First-principles data

Within HSE, a defect pair of substitutional Be on the B site and substitutional Be on the B site in h-boron nitride is found to have a transition level above valence band (+1/0) of 0.02 eV, a transition level below conduction band (+1/0) of 5.53 eV, a transition level above valence band (0/-1) of 0.93 eV, a transition level below conduction band (0/-1) of 4.63 eV, a transition level above valence band (-1/-2) of 2.27 eV and a transition level below conduction band (-1/-2) of 3.28 eV.
Within r²SCAN, NiSbAs in P2/m, monoclinic is found to have a nearest neighbours (Ni–As) of 2.45 Å and a nearest neighbours (Ni–Sb) of 2.46 Å.
Within r²SCAN+U, NiSbO4 in I4_1md, tetragonal is found to have an electrons per atom (filled shells, Ni 3d) of 8.0, a band centre from the Fermi level (filled shells, Ni 3d) of -3.69 eV, an electrons per atom (filled shells, Sb 5s) of 0.7, a band centre from the Fermi level (filled shells, Sb 5s) of -9.02 eV, an electrons per atom (filled shells, Sb 5p) of 1.0 and a band centre from the Fermi level (filled shells, Sb 5p) of -5.71 eV.
A defect pair of substitutional Al on the Si site and substitutional B on the Si site in 4H-silicon carbide was studied in HSE, where its binding energy (positive if they attract) (Al_Si(0) + B_Si(0) → Al_Si–B_Si(0)) equals 0.43 eV, its binding energy (positive if they attract) (Al_Si(-1) + B_Si(0) → Al_Si–B_Si(-1)) equals 0.21 eV and its binding energy (positive if they attract) (Al_Si(-1) + B_Si(-1) → Al_Si–B_Si(-2)) equals -0.48 eV.
Within r²SCAN+rVV10, SnBaTl2Te4 in P-42_1c, tetragonal is found to have a bulk modulus of 24 GPa.
Within r²SCAN, Al3Pd7 in C2/m, monoclinic is found to have a colour CIELAB (L*) of 82, a colour CIELAB (b*) of 3 and a colour CIELAB (C*) of 3.
Within r²SCAN+D3(BJ), Al2GaS3 in C2/m, monoclinic is found to have an energy of formation of -0.96 eV per atom.
Within r²SCAN, Be2GeSiAsP3 in P1, triclinic is found to have a mean distance from As to its 4 nearest neighbours of 2.312 Å.
Within r²SCAN, CoSc2As in Amm2, orthorhombic (+2.4% biaxial strain in the (010) plane) is found to have a volume of 17.7 Å³ per atom.
Substitutional N on the O site in V2O9Se2 in P2_1/c, monoclinic (site 4e at 0.06 0.54 0.84) was studied in r²SCAN+rVV10 with HSE06 band edges (remark: further charges may be stable), where its emission width at 300 K (hole capture at charge -1) equals 0.60 eV.
GaCr2V in Ama2, orthorhombic was studied in r²SCAN, where its shear modulus equals 80.3 GPa, its Young's modulus equals 191 GPa, its Poisson ratio equals 0.19, its density equals 6.64 g/cm³, its hydrostatic bulk modulus equals 104 GPa and its universal anisotropy index equals 0.05.
Within r²SCAN, Sr2IrAuN in P4/mmm (remark: metallic, and in good metals electrons carry most of the heat) is found to have a bulk over shear modulus of 1.98, a longitudinal sound speed of 3.92 km/s, a transverse sound speed of 2.15 km/s, a mean sound speed of 2.40 km/s, a Debye temperature of 255 K and a minimum lattice thermal conductivity of 0.58 W/(m K).